Q: What does r²SCAN+U give for Fe3OF7 (Cc)?
A: The enthalpy of formation is -2.3 eV per atom.

Q: What does DFT-r2SCAN give for tetragonal Al2Cu5V (No. 123)?
A: The (ρλ)_max (worst transport axis) is 33.5 ×10⁻¹⁶ Ω m².

Q: What does r²SCAN+rVV10 give for monoclinic In5Te (No. 8)?
A: The net magnetic moment μ is 0.0 μB per atom.

Task: estimate the DFT-r2SCAN result for rhombohedral C2TaZr (No. 166).
Answer: shear elastic modulus 209 GPa and Young's modulus of elasticity 503 GPa

Task: estimate the DFT-r2SCAN result for rhombohedral CoCu2PdSc4 (No. 166).
Answer: electron occupation of the 3d subshell per copper atom 9.7 and occupied Cu 3d band center relative to the Fermi level -3.35 eV

Task: estimate the DFT-HSE06 result for triclinic C15H14O4S (No. 2).
Answer: calculated minimum vertical gap between the valence and conduction bands 3.14 eV and calculated SOC-corrected band gap 3.08 eV

Task: estimate the r²SCAN+DMFT at 600 K with a fixed double counting result for quaternary Heusler AlCoFeTa (double counting: fixed, bands: r2scan, kelvin: 600).
Answer: share of the density of states projected onto magnetic ions at the poorer gap edge in dynamical mean-field theory (0 if there is no gap or a wide band sets it) 0.00 %

Task: estimate the r²SCAN+rVV10 result for rhombohedral Se2Y3 (No. 166).
Answer: d ln μ/d ln V of the magnetic moment μ -1.19 and bulk modulus 69.0 GPa

Q: What does r²SCAN+rVV10 give for a randomly mixed alloy of As2Te2.222Se0.778 (No. 12)?
A: The mean atomic volume is 28 Å³/atom.

Q: What does DFT-r2SCAN give for tetragonal MgP3Pd4Sr2 (No. 115)?
A: The electron occupation of the 4d subshell per palladium atom is 9.4, the occupied Pd 4d band center relative to the Fermi level is -3.54 eV, the electron occupation of the 3p subshell per phosphorus atom is 4.1 and the occupied P 3p band center relative to the Fermi level is -3.71 eV.

Q: What does r²SCAN shifted to the HSE06 gap give for orthorhombic LaMg2N4Nb (No. 31)?
A: The refractive index na at 589 nm is 2.52, the RI at 589 nm (along b) is 2.43 and the refractive index at 589 nm for light polarized along c is 2.45.

Q: What does DFT-r2SCAN give for orthorhombic Rb2S5 (No. 19) (remark: signs depend on the cell's orientation)?
A: The SHG tensor component d14 is -2.10 pm/V.

Q: What does r²SCAN+rVV10 give for CuGaSe2(101) [I-42d]/ZnGeP2(101) [I-42d], lattice match 2?
A: The interface separation work (W_sep) is 1.22 J/m2, the shortest cross-interface distance d_min is 2.17 angstrom and the potential energy step across the interfacial dipole layer is -0.05 eV.

Task: estimate the r²SCAN+rVV10 shifted to the HSE06 gap result for NbC2H6SeCl5 (Cmc21).
Answer: refractive index na at 589 nm 2.17, RI at 589 nm (along b) 2.08 and refractive index at 589 nm for light polarized along c 2.13

Q: What does DFT-r2SCAN give for orthorhombic BaO7SrTa2 (No. 71)?
A: The heat capacity per unit mass at 300 K is 0.318 J/g·K.

Q: What does DFT-r2SCAN give for hexagonal Au6MgZn6 (No. 191)?
A: The Im ε_inter at ħω = 3 eV is 8.3 and the Im ε_inter at ħω = 5 eV is 4.3.

Task: estimate the DFT-r2SCAN result for tetragonal Co2DySi2 (No. 139).
Answer: average vibrational frequency of the dysprosium atoms 114 cm^-1, average vibrational frequency of the cobalt atoms 240 cm^-1 and average vibrational frequency of the silicon atoms 349 cm^-1

Task: estimate the DFT-PBEsol result for rhombohedral Cd3HgTe5Zn (No. 160).
Answer: Voigt–Reuss–Hill shear modulus 15.26 GPa, VRH-averaged elastic modulus E 40.91 GPa, second-order elastic constant C11 65.89 GPa, second-order elastic constant C12 31.71 GPa and second-order elastic constant C13 28.83 GPa

Task: estimate the r²SCAN+rVV10 and PBEsol+U result for orthorhombic BaMnSrTe3 (No. 63).
Answer: ν of the strongest IR band 122 cm^-1, absolute infrared intensity of the most intense band 163 km/mol, total intensity of the IR-active modes 794 km/mol and highest polar longitudinal optical phonon frequency 203 cm^-1

Task: estimate the r²SCAN shifted to the HSE06 gap result for Bi6MgO8(SO4)2 (C2).
Answer: refractive index extrapolated to infinite wavelength 2.04, high-frequency dielectric constant 4.17, n at 589 nm 2.09, optical anisotropy Δn in the long-wavelength limit 0.107, birefringence (λ = 589 nm) 0.120 and Abbe number Vd 29

Task: estimate the r²SCAN with HSE06 band edges result for Hg_i in orthorhombic ordered Hg0.5Zn0.5S (No. 31) (at the defect's most favorable μ limit) (remark: further charges may be stable).
Answer: formation energy (EF = Eg/2) 1.44 eV

Q: What does DFT-r2SCAN give for rhombohedral B6Co12Y(11-20) (No. 166) (3 Co termination above 2 Co)?
A: The electron work function is 4.5 eV.

Q: What does DFT-r2SCAN give for tetragonal Cs3F5Mg (No. 140)?
A: The electron occupation of the 5p subshell per cesium atom is 5.9, the centre of gravity of the occupied Cs 5p states with respect to the top of the valence band is -5.61 eV, the electron occupation of the 2p subshell per fluorine atom is 5.8 and the centre of gravity of the occupied F 2p states with respect to the top of the valence band is -1.71 eV.

Q: What does DFT-r2SCAN give for Pd3Se2S (P42/mbc)?
A: The distance between the nearest palladium and sulfur atoms is 2.33 angstrom and the distance between the nearest palladium and selenium atoms is 2.45 angstrom.